Calculations on Tl₃VO₄ [Imm2, orthorhombic] with PET-OMAD-S (machine-learned potential) yield an average volume per atom of 19.1 A^3/atom.

Calculations on CaPb₃Mo₂O₁₀ [Pmm2, orthorhombic] with r²SCAN+rVV10 yield an average volume per atom of 17.6 A^3/atom.